DFT results

We ran r2SCAN+rVV10 on Sc₅O₇ in #12 and found that its conventional cell volume (Z = 2) is 292.6 Å³.
When ZnBe₃Te₄ in #186 is calculated with r2SCAN+rVV10, the unit cell volume (Z = 2) is 380.3 Å³.
We ran DFT (r2SCAN) on TiNbCu₂ in #99 and found that its cell volume is 58.31 Å³ and its number of atoms in the cell is 4.
When Ga₅P₄As in #44 is calculated with DFT (r2SCAN), the cell volume V (20 atoms) is 414.4 Å³.
When Na3PS3 in P213 is calculated with DFT (r2SCAN), the volume of the conventional unit cell (Z = 4) is 609.8 Å³.
When CsRbZn2Bi2 in P4mm is calculated with DFT (PBEsol), the unit cell volume is 201.2 Å³ and the number of atoms in the cell is 6.
We ran DFT (r2SCAN) on MgF in P4/nmm and found that its unit-cell volume is 57.52 Å³ and its number of formula units Z is 2.
We ran DFT (r2SCAN) on LaY3N4 in Pmn21 and found that its cell volume is 292.5 Å³, its number of formula units Z is 2 and its volume per atom is 18.28 Å³.
We ran DFT (r2SCAN) on C16 Zr₂Ni in #140 and found that its cell volume V is 219.7 Å³ and its number of atoms in the cell is 12.
When CaWS4 in I41/a is calculated with PET-MAD-S 1.6 (machine-learned potential), the cell volume V is 577.5 Å³ and the number of atoms in the cell is 24.
When body-centered cubic elemental rubidium is calculated with vdW-DF-cx, the unit cell volume (2 atoms) is 177.9 Å³.
We ran rigid-ion Morse (force field) on GeSi₃O₈ in #25 and found that its volume of the conventional unit cell is 206.9 Å³, its number of atoms in the cell is 24 and its volume per atom is 8.621 Å³.
When wurtzite aluminium arsenide in #186 is calculated with DFT (PBEsol), the volume of the conventional unit cell is 91.68 Å³ and the number of atoms in the cell is 4.
We ran DFT (PBEsol) on Y₃CuAl₅ in #189 and found that its unit cell volume is 178.4 Å³ and its number of atoms in the cell is 9.
We ran DFT (r2SCAN) on Sc₂O₃ (scandium sesquioxide) in #60 and found that its cell volume V (Z = 4) is 225.8 Å³.
We ran revPBE0 on KTlS in #11 and found that its unit cell volume is 204.6 Å³, its number of formula units Z is 2 and its volume per atom is 34.10 Å³.
When NbSiSe₄Br₄ in #2 is calculated with DFT (r2SCAN), the unit cell volume is 663.2 Å³ and the number of formula units Z is 2.
We ran RPBE on inverse spinel cupric ferrite in #74 and found that its conventional cell volume (Z = 4) is 310.2 Å³.
We ran DFT (r2SCAN) on Sc₃CoRuGa₄ in #174 and found that its unit cell volume (9 atoms) is 147.2 Å³.
We ran hybrid DFT (HSE06) on SrZn₂N₂ in #164 and found that its conventional cell volume (Z = 1) is 67.20 Å³.
We ran DFT (PBE) on ZrNb3 in P2/m and found that its unit-cell volume is 76.65 Å³ and its number of atoms in the cell is 4.
We ran MACE-MPA-0 (machine-learned potential) on Au₂CuAg₃In₈ in #1 and found that its unit-cell volume (Z = 1) is 319.2 Å³.
When KLuO₂ in #166 is calculated with MS-PBEl, the unit cell volume (hexagonal axes) is 188.4 Å³, the number of formula units Z is 3 and the volume per atom is 15.70 Å³.
When Y₃Se in #12 is calculated with DFT (r2SCAN), the cell volume is 240.0 Å³, the number of atoms in the cell is 8 and the volume per atom is 30.00 Å³.